{"compound": "manganese tetraboride (MnB₄)", "space_group": "No. 14", "method": "r2SCANh", "formation enthalpy [eV/atom]": -0.11}
{"compound": "Sr₅V₃O₁₃", "space_group": "No. 176", "method": "DFT-r2SCAN", "mean on-site interatomic force constant (IFC) for Sr [N/m]": 108, "mean on-site interatomic force constant (IFC) for V [N/m]": 836, "mean on-site interatomic force constant (IFC) for O [N/m]": 218}
{"compound": "β-(AlₓGa₁₋ₓ)₂O₃ (x = 0.125)/β-AlInₓGa₁₋ₓO₃ (x = 0.25) interface grown on β-AlIn₀.₂₅Ga₀.₇₅O₃(2̄01)", "method": "a dielectric-dependent hybrid + spin-orbit coupling", "remark": "this method failed a lab check: barrier for holes", "VBM of the first layer relative to the second layer [eV]": 0.004}
{"compound": "CaMnAlF₇", "space_group": "No. 10", "system": "(101̄) surface", "method": "DFT-PBEsol", "surface energy [J/m²]": 0.52}
{"compound": "Fm3̄m Au(110)/R3̄m BaGeF₆(112̄0) interface", "method": "r2SCAN+rVV10", "remark": "this method failed a lab check: work of separation", "ideal work of separation [J/m²]": 0.375}
{"compound": "beta-iron disilicide", "method": "r2SCAN + spin-orbit coupling", "remark": "The undoped crystal's own electrons and holes change the coefficient by 10 μV/K or more up to 10¹⁹ per cm³ at 900 K, and the second set's often at heavier doping and lower temperature too. Those values hang on the gap, and on giving electrons and holes the same relaxation time. HSE06 gives these bands a gap of 1.60 eV", "relaxation-time-normalized electrical conductivity of the undoped crystal at 600 K [×10¹⁸ per Ω m s]": 0.0011, "relaxation-time-normalized electrical conductivity of the undoped crystal at 900 K [×10¹⁸ per Ω m s]": 0.039}
{"compound": "C₃H₅CuIN₃S", "space_group": "No. 14", "method": "r2SCAN+rVV10", "electron effective mass at 6° from the normal to the ab plane [mₑ]": 1.7, "electron m* (∥ b) [mₑ]": 5.5, "electron effective mass along a direction 6° from [100] [mₑ]": 12}
{"compound": "Li₂BeGeSe₄", "space_group": "No. 31", "method": "r2SCAN+rVV10", "bulk modulus K [GPa]": 43}